We ran r2SCAN+rVV10 on C$_{32}$H$_{30}$N$_{10}$O$_4$S$_2$ [P$\bar{1}$, #2] and found that its average electron effective mass is 6.30 m₀. When C22H32N2O11 [P1] is calculated with r2SCAN+rVV10, the average electron effective mass is 6.90 m₀. We ran DFT-LDA on Sr4PbS5 [I4/mmm] and found that its average electron effective mass is 0.20 m₀. We ran vdW-DF-cx on Sr2TeCl2 [R-3m] and found that its average electron effective mass is 0.48 m₀. When Ba$_2$TlPCl$_2$ [P$\bar{6}$m2, #187] (+1.5% (0001) biaxial strain) is calculated with DFT-LDA, the average electron effective mass is 0.30 m₀. We ran r²SCAN on CsUPuO$_6$ [Imma, #74] and found that its average electron effective mass is 34.00 m₀. We ran r²SCAN on K$_3$CoH$_6$ [Pnma, #62] and found that its average electron effective mass is 1.10 m₀. We ran r2SCAN+rVV10 on K$_4$NaCuAs$_2$ [P6$_3$/mmc, #194] and found that its average electron effective mass is 0.26 m₀. When Zn$_2$V$_4$O$_9$ [P$\bar{1}$, #2] is calculated with r2SCAN+U, the average electron effective mass is 6.60 m₀. When Am(OH)$_2$Cl [P2$_1$/m, #11] is calculated with r²SCAN, the average electron effective mass is 31.00 m₀. We ran r²SCAN on KInMo$_2$O$_8$ [Pnma, #62] and found that its average electron effective mass is 4.10 m₀. When TlMnVBr$_6$ [C2, #5] is calculated with r2SCAN+U+rVV10, the average electron effective mass is 2.70 m₀. When HfSn4Se10 [P-3m1] (+0.5% biaxial strain in the (0001) plane) is calculated with r2SCAN+rVV10, the average electron effective mass is 0.47 m₀. Measurements on unstrained ZnSiP2 (I-42d) find an electron mass of 0.4 m_e (single crystal). We ran GGA-PBEsol on ZnSiP$_2$ [Aem2, #39] (cell parameters taken from ZnGeP$_2$) (remark: doubtful: the gap is so narrow that the bands may be inverted) and found that its average electron effective mass is 0.29 m₀. We ran r²SCAN on BaPbCu$_2$F$_8$ [I422, #97] and found that its average electron effective mass is 48.00 m₀. When CsSiF$_5$ [Imm2, #44] is calculated with r²SCAN, the average electron effective mass is 0.61 m₀. When CsSrAs [P4/nmm, #129] is calculated with BEEF-vdW, the average electron effective mass is 0.22 m₀. When Hf$_2$ON$_2$ [P1, #1] is calculated with r²SCAN, the average electron effective mass is 0.72 m₀. We ran r2SCAN+U on Ba$_2$LaWO$_6$ [P2$_1$/c, #14] and found that its average electron effective mass is 0.98 m₀. We ran TM on Ba$_3$SrFe$_2$O$_9$ [P$\bar{3}$m1, #164] (remark: doubtful) and found that its average electron effective mass is 2.80 m₀. We ran r²SCAN on Ca$_2$CrMoO$_8$ [I$\bar{4}$m2, #119] and found that its average electron effective mass is 2.08 m₀. When CsNa$_2$MnO$_4$ [I$\bar{4}$2m, #121] is calculated with r2SCAN+U, the average electron effective mass is 17.00 m₀. When Sr$_2$IrTaO$_6$ [C2/m, #12] is calculated with r²SCAN, the average electron effective mass is 0.54 m₀. When Ba$_2$Ti$_6$O$_{13}$ [C2/m, #12] is calculated with r2SCAN+U, the average electron effective mass is 6.10 m₀. When Ba$_3$As$_6$N$_8$O$_6$ [P$\bar{3}$, #147] is calculated with r²SCAN, the average electron effective mass is 0.42 m₀. We ran WC on half-Heusler TiPtGe [F-43m] (+2.4% biaxial strain in the (110) plane) (remark: doubtful) and found that its average electron effective mass is 0.52 m₀. When C$_6$H$_8$S$_4$ [P1, #1] (P = 4 GPa) is calculated with r2SCAN+D4, the average electron effective mass is 2.78 m₀. When Se$_2$O$_5$ [P2$_1$/c, #14] is calculated with r2SCAN+rVV10, the average electron effective mass is 1.20 m₀. We ran r2SCAN+rVV10 on C$_{15}$H$_{18}$O$_5$S$_2$ [Cc, #9] and found that its average electron effective mass is 14.00 m₀. When La4Se5S [P-1] is calculated with r²SCAN, the average electron effective mass is 0.70 m₀. When Cs2PdHg2Cl8 [C2/m] is calculated with HSE, the average electron effective mass is 1.80 m₀.